[r2SCAN+rVV10] ScAlO3 (100)/trigonal SiO2 (10-11) stack, lattice match 2: shortest interatomic distance across the interface = 1.61 angstrom